## AgGa(SeO$_{3}$)$_{2}$ (P$\bar{3}$m1), temperature: 300
r²SCAN results
proportion of heat-carrying phonon scattering due to four-phonon interactions in an r2SCAN BTE calculation at room temperature: 27 %
phonon mean free path at 50% cumulative lattice thermal conductivity at room temperature (BTE, r2SCAN): 2.1 nm

## xenotime YPO4 (I41/amd), temperature: 300
r²SCAN results
proportion of heat-carrying phonon scattering due to four-phonon interactions in an r2SCAN BTE calculation at room temperature: 6 %
phonon mean free path at 50% cumulative lattice thermal conductivity at room temperature (BTE, r2SCAN): 46.0 nm

## BaPt$_{3}$Se$_{4}$ (P4/m), temperature: 300
r²SCAN results
proportion of heat-carrying phonon scattering due to four-phonon interactions in an r2SCAN BTE calculation at room temperature: 9 %
phonon mean free path at 50% cumulative lattice thermal conductivity at room temperature (BTE, r2SCAN): 47.1 nm

## barium tritelluride (BaTe$_{3}$) (P$\bar{4}$2$_{1}$m), temperature: 300
r²SCAN+rVV10 results
proportion of heat-carrying phonon scattering due to four-phonon interactions in an r2SCAN BTE calculation at room temperature: 9 %
phonon mean free path at 50% cumulative lattice thermal conductivity at room temperature (BTE, r2SCAN): 8.1 nm

## cobalt phosphosulphide (CoPS) (Pmn2$_{1}$), temperature: 300
r²SCAN results
proportion of heat-carrying phonon scattering due to four-phonon interactions in an r2SCAN BTE calculation at room temperature: 4 %
phonon mean free path at 50% cumulative lattice thermal conductivity at room temperature (BTE, r2SCAN): 79.5 nm

## YCuS$_{2}$ (Pnma)
r²SCAN results
proportion of heat-carrying phonon scattering due to four-phonon interactions in an r2SCAN BTE calculation at room temperature: 21 %

## NaLuSi (F$\bar{4}$3m), temperature: 300, grain: 50
r²SCAN results
proportion of heat-carrying phonon scattering due to four-phonon interactions in an r2SCAN BTE calculation at room temperature: 9 %
phonon mean free path at 50% cumulative lattice thermal conductivity at room temperature (BTE, r2SCAN): 212.3 nm
κ$_{L}$/κ$_{L}$,bulk for a grain size of 50 nm (r2SCAN, 300 K): 26 %

## La$_{2}$HgThO$_{6}$ (P6$_{3}$/mmc), temperature: 300
r²SCAN results
proportion of heat-carrying phonon scattering due to four-phonon interactions in an r2SCAN BTE calculation at room temperature: 6 %
phonon mean free path at 50% cumulative lattice thermal conductivity at room temperature (BTE, r2SCAN): 64.7 nm

## RbBe$_{2}$CN$_{3}$ (Cmcm), temperature: 300
r²SCAN+rVV10 results
proportion of heat-carrying phonon scattering due to four-phonon interactions in an r2SCAN BTE calculation at room temperature: 13 %
phonon mean free path at 50% cumulative lattice thermal conductivity at room temperature (BTE, r2SCAN): 20.7 nm

## RbKSe$_{3}$ (Cmc2$_{1}$), temperature: 300
r²SCAN results
proportion of heat-carrying phonon scattering due to four-phonon interactions in an r2SCAN BTE calculation at room temperature: 12 %
phonon mean free path at 50% cumulative lattice thermal conductivity at room temperature (BTE, r2SCAN): 9.3 nm

## trilithium vanadate (Li$_{3}$VO$_{4}$) (P6$_{3}$mc), temperature: 300
r²SCAN results
proportion of heat-carrying phonon scattering due to four-phonon interactions in an r2SCAN BTE calculation at room temperature: 6 %
phonon mean free path at 50% cumulative lattice thermal conductivity at room temperature (BTE, r2SCAN): 46.0 nm

## Ca$_{2}$HgF$_{6}$ (P$\bar{3}$m1), temperature: 300
r²SCAN+rVV10 results
proportion of heat-carrying phonon scattering due to four-phonon interactions in an r2SCAN BTE calculation at room temperature: 9 %
phonon mean free path at 50% cumulative lattice thermal conductivity at room temperature (BTE, r2SCAN): 7.3 nm

## LuSF (P4/nmm), temperature: 300
r²SCAN results
proportion of heat-carrying phonon scattering due to four-phonon interactions in an r2SCAN BTE calculation at room temperature: 7 %
phonon mean free path at 50% cumulative lattice thermal conductivity at room temperature (BTE, r2SCAN): 17.6 nm

## BaPdF4 (I4/mcm), temperature: 300
r²SCAN results
proportion of heat-carrying phonon scattering due to four-phonon interactions in an r2SCAN BTE calculation at room temperature: 19 %
phonon mean free path at 50% cumulative lattice thermal conductivity at room temperature (BTE, r2SCAN): 29.4 nm

## zinc chromate(VI) (ZnCrO$_{4}$) (Cmcm), temperature: 300
r²SCAN results
proportion of heat-carrying phonon scattering due to four-phonon interactions in an r2SCAN BTE calculation at room temperature: 8 %
phonon mean free path at 50% cumulative lattice thermal conductivity at room temperature (BTE, r2SCAN): 18.9 nm